Calculated properties

formula  symmetry  functional  cell volume per atom [A^3/atom]
Cd4S3Se  Pmm2  r2SCAN meta-GGA  26.2
GaAl3Ge2SbAs3  R3m  r2SCAN meta-GGA  24.2